DFT results

Compound & Space group & Theory & Result \\
\hline
CoCu₃ & R3̄m, no. 166 & r2SCAN meta-GGA & unit-cell volume (hexagonal axes) 136.0 Å³; number of atoms in the cell 12 \\
Co₃MoW₂ & Pmm2, no. 25 & HSE06 hybrid DFT & unit-cell volume (Z = 1) 76.90 Å³; volume per atom 12.82 Å³ \\
N₄Sc₃Ti & Pm3̄m, no. 221 & SevenNet-0 (machine-learned potential) & unit-cell volume (Z = 1) 88.01 Å³ \\
AgVO3 & I41md & r2SCAN+rVV10 & unit-cell volume (40 atoms) 491.6 Å³ \\
MoN₃Ta₂ & P6̄2m, no. 189 & PET-OMAD-S (machine-learned potential) & unit-cell volume 66.13 Å³; number of formula units Z 1; volume per atom 11.02 Å³ \\
SSeZn₂ & P3m1, no. 156 & Stillinger-Weber (force field) & unit-cell volume (8 atoms) 170.6 Å³; volume per atom 21.33 Å³ \\
parapierrotite (S₈Sb₅Tl) & - & r2SCAN+rVV10 & unit-cell volume 1438 Å³; number of atoms in the cell 56 \\
Si3Ge2Sn & P3m1 & PET-OMat-S (machine-learned potential) & unit-cell volume 286.1 Å³; number of atoms in the cell 12 \\